Simulation summary

tetragonal Rh$_3$V$_2$Mg (P4/mmm) by r²SCAN → conventional cell volume 84.48 Å³, number of formula units Z 1, volume per atom 14.08 Å³
orthorhombic AuCaBaSi$_3$ (Fmmm) by r²SCAN → cell volume (Z = 8) 1151 Å³, volume per atom 23.98 Å³